Calculated properties

a HfSr gate electrode on amorphous ZrO2 was studied in r2SCAN with HSE06 band edges (remark: a learned potential made the glass; doubtful), where its ΦBp equals 4.35 eV.
Within DFT-r2SCAN, ilmenite-type zinc metastannate (-1% uniaxial deformation along [0001]) is found to have a CBM effective mass of 0.22 m_e.
Within r2SCAN+rVV10, Mn2FeO5 (Cmcm) is found to have a mass density of 4.74 g/cm³, a formation energy ΔEcp relative to the most competing phases of 64 meV/atom, a cohesive energy per atom of 5.17 eV atom⁻¹ and a DOS(EF) of 0.19 per eV per atom.
Within DFT-r2SCAN, EuCuGa2 (Cmcm) is found to have a partial DOS of Eu 5d states at EF per eV and Eu atom of 0.38, a partial DOS of Eu 4f states at EF per eV and Eu atom of 0.71, a partial DOS of Cu 3d states at EF per eV and Cu atom of 0.078, a partial DOS of Ga 4s states at EF per eV and Ga atom of 0.039 and a partial DOS of Ga 4p states at EF per eV and Ga atom of 0.29.
Within r2SCAN+rVV10, LaInTe2 (R-3m) is found to have a 5s orbital population per Te atom (occupied states) of 1.7, an occupied Te 5s band centre relative to the VBM of -11.29 eV, a 5p orbital population per Te atom (occupied states) of 4.4 and an occupied Te 5p band centre relative to the VBM of -2.85 eV.
CaPdO3 (Imma) was studied in r2SCAN shifted to the HSE06 gap, where its static refractive index n(0) equals 3.25, its high-frequency relative permittivity equals 10.5, its optical constant n at 589 nm equals 4.55, its long-wavelength refractive-index anisotropy equals 0.160, its optical birefringence at 589 nm equals 0.623 and its E_onset (direct absorption, α = 1/μm) equals 1.82 eV.
MoAlGe (P3_212) was studied in DFT-r2SCAN, where its modulus of elasticity in shear equals 121 GPa and its Young's modulus (Y) equals 296 GPa.
Within DFT-r2SCAN, Cu3OF5 (P-1) is found to have a maximum ρλ over the transport axes of 624 ×10⁻¹⁶ Ω m² and a transport spin polarization of -100 %.
Within DFT-r2SCAN, Hf2TiNbO (P4/mmm) (remark: metallic, and in good metals electrons carry most of the heat) is found to have a bulk modulus divided by modulus of rigidity of 2.24, a longitudinal elastic wave velocity (vl) of 5.01 km s⁻¹, a S-wave velocity VS of 2.65 km s⁻¹, an average elastic wave velocity vm of 2.96 km s⁻¹, a Debye temperature TD of 347 K and a minimum lattice thermal conductivity κ_min of 0.89 W m⁻¹ K⁻¹.
Na2PtBr6 (R-3) was studied in DFT-r2SCAN, where its Eg (r2SCAN, no SOC) equals 1.92 eV.
Hf2Fe3Ge (R-3m) was studied in DFT-r2SCAN, where its modulus of elasticity in shear equals 101 GPa, its Young's modulus (Y) equals 250 GPa, its negative ratio of transverse to axial strain equals 0.24, its mass density equals 11.3 g/cm³, its hydrostatic bulk modulus equals 157 GPa and its universal anisotropic index equals 0.20.
Within DFT-r2SCAN, Zr3NiIr2Zn2In (Amm2) is found to have a Ni–Zn nearest-neighbor distance of 2.46 Å, a Ni–In nearest-neighbor distance of 2.58 Å, a Zr–Ni nearest-neighbor distance of 2.67 Å and a Zr–Ir nearest-neighbor distance of 2.72 Å.
Within DFT-r2SCAN, B2 ruthenium aluminide is found to have a C11 of 347 GPa, a C12 of 160 GPa and a C44 of 134 GPa.
Within DFT-r2SCAN, Ir7Zn4As6 (Im-3m) is found to have a mass density of 13.04 g/cm³, a cohesive energy per atom of 4.45 eV atom⁻¹ and a DOS(EF) of 0.444 per eV per atom.
cubic Laves phase NpNi2 was studied in DFT-r2SCAN, where its largest spin magnetic moment in an atom-centered sphere equals 3.41 Bohr magnetons.
Within DFT-r2SCAN, a neutral vacancy on the palladium sublattice (V_{Pd}) in Y3Mg3PdGa2 (P-62m) (Pd-rich limit) is found to have a formation energy before geometry optimization of 2.61 eV.
Within r2SCAN+D3(BJ), a two-dimensional structure of InGaSSe (P3m1) (1 ML) is found to have a theoretical minimum direct band gap of 1.793 eV.
Within r2SCAN+SOC, a substitutional bismuth impurity at the tin site (Bi_{Sn}) (site 3 of 3) in Ni5Sn7 (I4mm) (1/21 substitution) is found to have an electronic DOS in a window of about ±0.4 eV centered on the Fermi energy of 0.435 states/eV per atom.
ZnMnInS4 (Imma) was studied in DFT-r2SCAN, where its EFG Vzz (Zn) equals -1.31 ×10²¹ V/m², its asymmetry parameter η of the Zn EFG tensor equals 0.52, its magnitude of e²qQ/h at the Zn site equals 3.86 MHz, its frequency of the uppermost Zn NQR line equals 1.11 MHz, its EFG Vzz (Mn) equals 1.03 ×10²¹ V/m² and its asymmetry parameter η of the Mn EFG tensor equals 0.22.
ZnAsP (I2_12_12_1) was studied in DFT-PBEsol, where its formation energy from the elements equals -0.1 eV atom⁻¹.
Within DFT-PBEsol, Rb2LiIrI2Br4 (C2/m) is found to have a formation energy from the elements of -1.2 eV atom⁻¹.
Within DFT-r2SCAN, the (100) surface of Ga4As3P (P-43m) (ending in half a plane of Ga over 2 As, from the bulk band edges) is found to have a surface electron affinity of 3.5 eV.
Within r2SCAN+rVV10, C18H28CoN6O12 (P-1) is found to have a 2p orbital population per N atom (occupied states) of 3.3, an occupied N 2p band centre relative to the VBM of -5.90 eV, a 1s orbital population per H atom (occupied states) of 0.6, an occupied H 1s band centre relative to the VBM of -6.72 eV, a 3d orbital population per Co atom (occupied states) of 7.2 and an occupied Co 3d band centre relative to the VBM of -1.70 eV.
Within r2SCAN+U, CsLaCuO3 (C2/m) is found to have an E_hull of 10 meV/atom and a mass density of 6.09 g/cm³.